First-principles data

orthorhombic cesium tetrachloroferrate(III) (Pnma, orthorhombic) by r²SCAN with spin–orbit coupling -> anisotropy constant K 0.027 MJ/m³
orthorhombic rubidium manganese scandium sulfide (RbMnScS3) (Cmcm, orthorhombic) by r²SCAN with spin–orbit coupling -> anisotropy constant K 0.063 MJ/m³, magnetic anisotropy energy (MAE) 0.057 meV per magnetic atom